First-principles data

YPdAl [Pnma]; r²SCAN; 4d orbital population per Y atom (occupied states) 2.0; band center ε_4d − EF of occupied Y states -2.45 eV; 4d orbital population per Pd atom (occupied states) 9.3; band center ε_4d − EF of occupied Pd states -3.87 eV; 3p orbital population per Al atom (occupied states) 2.3; band center ε_3p − EF of occupied Al states -2.67 eV
rhombohedral NbMo₃ [R-3m], (0001) surface, 4.6 Å film; optB88-vdW; DOS near EF (about ±0.2 eV) 1.216 states/eV per atom
GaAlTeO6 [P42nm]; r²SCAN; bulk/shear modulus ratio 1.71; speed of sound (longitudinal) 8.16 km s⁻¹; vt 4.68 km s⁻¹; average sound velocity 5.20 km s⁻¹; Debye temperature (ΘD) 718 K; amorphous limit of the lattice thermal conductivity 2.1 W/(m·K)
HfZr3O8 [P1]; r²SCAN; Fröhlich α for holes 3.3; electron polaron coupling constant α 3.5